Compound & Space group & Theory & Result \\
\hline
Ir₆FeCr₂ & Fmmm & DFT (r2SCAN) & N(EF) including spin-orbit coupling 0.76 per eV per atom; atomization energy per atom with SOC 5.71 eV atom⁻¹ \\
In₃Pt₂Y₂ & C2/m & DFT (r2SCAN) & N(EF) including spin-orbit coupling 0.71 per eV per atom \\
Sr3Au4Bi4 & Immm & r²SCAN+rVV10 & N(EF) including spin-orbit coupling 0.27 per eV per atom \\
Al₄Ir₅Mo & P4/mmm & DFT (r2SCAN) & N(EF) including spin-orbit coupling 0.17 per eV per atom \\
Al₂ZnPt₅ & Cmmm & DFT (r2SCAN) & N(EF) including spin-orbit coupling 0.16 per eV per atom; atomization energy per atom with SOC 5.10 eV atom⁻¹ \\
Y₂SbP & R3̄m & r²SCAN+rVV10 & N(EF) including spin-orbit coupling 0.13 per eV per atom \\
Ga₃Au₂Mg₂ & C2/m & DFT (r2SCAN) & N(EF) including spin-orbit coupling 0.27 per eV per atom \\
NiHfAs & Pnma & DFT (r2SCAN) & N(EF) including spin-orbit coupling 0.44 per eV per atom \\